Q: What does DFT-r2SCAN give for Zr6CO2 [P-31m]?
A: The unit cell volume is 146.2 Å³ and the number of formula units Z is 1.